According to r2SCAN meta-GGA, LaMg5In7 (space group Imm2) has a shear modulus of elasticity of 19.2 GPa, an elastic modulus (E) of 50.7 GPa, a Poisson's coefficient ν of 0.32, a crystallographic density D_x of 5.56 g/cm^3, a bulk modulus of 46.6 GPa and an A^U of 0.40.